Calculated properties

r2SCAN predicts that orthorhombic Pb3CdSeTe3 [#38] has a calculated smallest direct gap of 0.954 eV.

GLLB-SC predicts that tetragonal GeSiS4 [#82] has a calculated smallest direct gap of 4.351 eV.

r2SCAN gives ε-Bi2O3 (+3% biaxial strain in the (100) plane, other dimensions held) a calculated smallest direct gap of 2.782 eV. As measured, unstrained Bi2O3 (β, tetragonal, P-421c) has a band gap of 2.58 eV.

HSE06 predicts that cubic Ca2AuSb [#225] (on the lattice of Ca2AuBi) has a calculated smallest direct gap of 0.344 eV.